Calculated properties

Formula & Space group & Method & Result \\
\hline
BiOF & P4/nmm, #129 & a learned potential, quasi-harmonic to first order, at constant pressure, without any electrons' part, on a structure that the potential relaxed and DFT didn't & heat capacity at constant pressure at 300 K by a learned potential 72.0 J/(mol K) \\
AcPt3Zn2 & P6/mmm, #191 & r²SCAN & energy above hull 0.0 meV/atom; cohesive energy 4.85 eV/atom; states at Fermi level 0.32 per eV per atom; unenhanced Sommerfeld coefficient 4.56 mJ/(mol K²); density 14.13 g/cm³; formation energy with spin-orbit coupling -0.911 eV/atom \\
Y2Pd4Al3 & Cmce, #64 & r²SCAN & energy above hull 6 meV/atom; cohesive energy 4.88 eV/atom; states at Fermi level 0.49 per eV per atom; unenhanced Sommerfeld coefficient 10.44 mJ/(mol K²); density 7.06 g/cm³ \\
antiperovskite La3AlN & Pm-3m & GGA-PBEsol & mean linear thermal expansion coefficient at 300 K 7.319 10⁻⁶/K; mean Grüneisen parameter at 300 K 1.014; heat capacity at constant pressure at 300 K 120.30 J/(mol K); entropy at 298.15 K 192.95 J/(mol K) \\
PdCu4Au5 & P4/mmm & r²SCAN & energy above hull 9 meV/atom; cohesive energy 3.75 eV/atom; states at Fermi level 0.28 per eV per atom; unenhanced Sommerfeld coefficient 6.7 mJ/(mol K²); density 15.05 g/cm³; formation energy with spin-orbit coupling -0.086 eV/atom \\
NbSn2 & I4/mcm, #140 & PBEsol+DMFT & electronic heat capacity coefficient γ 5.160 mJ/(mol K²) \\
NiPd3P2 & Ibam, #72 & r²SCAN & energy above hull 79 meV/atom; cohesive energy 4.39 eV/atom; states at Fermi level 0.53 per eV per atom; unenhanced Sommerfeld coefficient 7.44 mJ/(mol K²); density 8.65 g/cm³ \\
LuScCu4O8 & I-4 & PBEsol+DMFT & electronic heat capacity coefficient γ 46.86 mJ/(mol K²) \\
ScAl7N8 & Cm & r²SCAN & isochoric heat capacity (50 K) 10 J/(mol K); isochoric heat capacity (100 K) 53 J/(mol K); isochoric heat capacity (200 K) 163 J/(mol K); isochoric heat capacity (298 K) 246 J/(mol K); isochoric heat capacity (600 K) 349 J/(mol K); isochoric heat capacity (1000 K) 379 J/(mol K) \\
SiTe & Cmc21, #36 & r2SCAN+rVV10 & isochoric heat capacity (50 K) 17.8 J/(mol K); isochoric heat capacity (100 K) 28.2 J/(mol K); isochoric heat capacity (200 K) 39.8 J/(mol K); isochoric heat capacity (298 K) 44.4 J/(mol K); isochoric heat capacity (600 K) 48.4 J/(mol K); isochoric heat capacity (1000 K) 49.4 J/(mol K) \\
ordered InAs0.8Sb0.2 & I-4m2, #119 & r²SCAN & lowest optical phonon at the zone centre (negative if imaginary) 39.20 cm⁻¹; mean linear thermal expansion coefficient at 300 K 4.657 10⁻⁶/K; mean Grüneisen parameter at 300 K 0.573; heat capacity at constant pressure at 300 K 47.82 J/(mol K); entropy at 298.15 K 80.50 J/(mol K) \\
AuSc7S5 & Cmcm & r²SCAN & energy above hull 5 meV/atom; cohesive energy 5.36 eV/atom; states at Fermi level 0.55 per eV per atom; unenhanced Sommerfeld coefficient 16.8 mJ/(mol K²); density 4.58 g/cm³; formation energy with spin-orbit coupling -1.801 eV/atom \\
MnCr2Se2S2 & F-43m, #216 & r²SCAN & vibrational entropy (50 K) 14.0 J/(mol K); vibrational entropy (100 K) 55.3 J/(mol K); vibrational entropy (200 K) 137.2 J/(mol K); vibrational entropy (298 K) 198.1 J/(mol K); vibrational entropy (600 K) 314.3 J/(mol K); vibrational entropy (1000 K) 401.8 J/(mol K) \\
stannite Cu2CdSiTe4 & - & r2SCAN+rVV10, harmonic & ratio of the lowest phonon gap's upper edge to its lower (1 if there is no gap) by r2SCAN 1.8; zero-point energy by r2SCAN 26.2 meV per atom; vibrational entropy at 298 K by r2SCAN 322.4 J/(mol K) \\
TaTiW2Co8 & P3m1, #156 & PBEsol+DMFT & electronic heat capacity coefficient γ 48.78 mJ/(mol K²) \\
HfCu2Al5 & I4/mmm, #139 & r²SCAN & energy above hull 24 meV/atom; cohesive energy 4.34 eV/atom; states at Fermi level 0.25 per eV per atom; unenhanced Sommerfeld coefficient 4.80 mJ/(mol K²); density 6.15 g/cm³; formation energy with spin-orbit coupling -0.322 eV/atom \\
Hf2ZrTiN4 & Cmmm, #65 & GGA-PBEsol & lowest optical phonon at the zone centre (negative if imaginary) 123.9 cm⁻¹; mean linear thermal expansion coefficient at 300 K 6.371 10⁻⁶/K; mean Grüneisen parameter at 300 K 1.825; heat capacity at constant pressure at 300 K 158.48 J/(mol K); entropy at 298.15 K 157.20 J/(mol K) \\
Y2Pt3Al & P63/mmc & r²SCAN & energy above hull 49 meV/atom; cohesive energy 6.07 eV/atom; states at Fermi level 0.45 per eV per atom; unenhanced Sommerfeld coefficient 6.42 mJ/(mol K²); density 11.85 g/cm³; formation energy with spin-orbit coupling -1.240 eV/atom \\
Pd2PtGa8 & C2/m, #12 & r²SCAN & energy above hull 63 meV/atom; cohesive energy 3.69 eV/atom; states at Fermi level 0.22 per eV per atom; unenhanced Sommerfeld coefficient 5.7 mJ/(mol K²); density 8.86 g/cm³; formation energy with spin-orbit coupling -0.359 eV/atom \\
Sr2Cu2Sn & C2/c, #15 & r²SCAN & energy above hull 123 meV/atom; cohesive energy 3.26 eV/atom; states at Fermi level 0.18 per eV per atom; unenhanced Sommerfeld coefficient 2.15 mJ/(mol K²); density 5.62 g/cm³; formation energy with spin-orbit coupling -0.329 eV/atom \\
Hf2VN2 & C2/m, #12 & PBEsol+DMFT & electronic heat capacity coefficient γ 5.815 mJ/(mol K²) \\
CaZn2Bi2 & P-3m1, #164 & r2SCAN+rVV10 & energy above hull 59 meV/atom; cohesive energy 2.49 eV/atom; states at Fermi level 0.04 per eV per atom; unenhanced Sommerfeld coefficient 0.45 mJ/(mol K²); density 7.27 g/cm³; formation energy with spin-orbit coupling -0.332 eV/atom \\
antiperovskite Ti3InN & - & r²SCAN & heat capacity at constant pressure at 300 K 111.0 J/(mol K); specific heat at 300 K 0.407 J/(g K); electrons part of heat capacity 2.5 J/(mol K) \\
Ba2Ag6ZnSn & R-3m & r²SCAN & energy above hull 81 meV/atom; cohesive energy 2.81 eV/atom; states at Fermi level 0.33 per eV per atom; unenhanced Sommerfeld coefficient 7.7 mJ/(mol K²); density 7.07 g/cm³; formation energy with spin-orbit coupling -0.211 eV/atom \\